Calculated properties

SevenNet-0 (machine-learned potential) predicts that CsNaCrCl6 [P312] has a cell volume V (Z = 1) of 295.0 Å³. DFT-r2SCAN gives TlCdZrF7 [Cmcm] a cell volume V (40 atoms) of 644.0 Å³ and a volume per atom of 16.10 Å³. PBE+D3 gives gamma-Ag2WO4 (remark: D3 may have made this false) a cell volume V (56 atoms) of 823.8 Å³. DFT-PBEsol gives tetragonal Nb2Cu2SiP [P4mm, tetragonal] a cell volume V of 81.18 Å³ and a number of atoms in the cell of 6. SevenNet-l3i5 (machine-learned potential) predicts that orthorhombic NbO2 [Fddd, orthorhombic] has a cell volume V (Z = 8) of 300.7 Å³. DFT-HSE06 gives tetragonal MgSc2Ru [P4/mmm, tetragonal] a cell volume V of 80.85 Å³, a number of atoms in the cell of 4 and a volume per atom of 20.21 Å³. PET-MAD-S 1.6 (machine-learned potential) gives ilmenite-type ZnTiO3 [R-3] a cell volume V (hexagonal axes) of 308.8 Å³ and a number of atoms in the cell of 30. DFT-r2SCAN gives hexagonal LuPt2Al [P63/mmc, hexagonal] a cell volume V (Z = 2) of 143.8 Å³ and a volume per atom of 17.98 Å³. DFT-r2SCAN gives cubic Tl2NaIrF6 [Fm-3m, cubic] a cell volume V of 616.4 Å³ and a number of formula units Z of 4. MACE-MPA-0+D3(BJ) (machine-learned potential) predicts that Al2InGaSe6 [P-6m2] has a cell volume V of 240.8 Å³, a number of formula units Z of 1 and a volume per atom of 24.08 Å³. r2SCAN+rVV10 gives L12 NbRh3 a cell volume V of 57.28 Å³, a number of formula units Z of 1 and a volume per atom of 14.32 Å³. GFN1-xTB (tight binding) gives CuPt-ordered Ga0.5Al0.5As a cell volume V (hexagonal axes) of 273.8 Å³ and a number of atoms in the cell of 12. MACE-MPA-0 (machine-learned potential) predicts that tetragonal Cd2InAsO2 [I4/mmm, tetragonal] has a cell volume V (12 atoms) of 217.9 Å³. DFT-PBEsol predicts that monoclinic MoMn2Pt [C2/m, monoclinic] has a cell volume V (Z = 2) of 102.9 Å³. TM gives hexagonal Y3PdNiCuSi3 [P-6, hexagonal] a cell volume V (Z = 1) of 155.7 Å³ and a volume per atom of 17.30 Å³. DFT-PBE gives hexagonal Mo [P63/mmc, hexagonal] a cell volume V of 32.15 Å³ and a number of atoms in the cell of 2.